First-principles data

Formula, Space group, Functional, Mean formation energy of a set of vacancies [eV]
tetragonal Zr6GeSb, "P-4, tetragonal", r2SCAN, 1.82
hexagonal Sc3Al, "P63/mmc, hexagonal", PBEsol, 1.67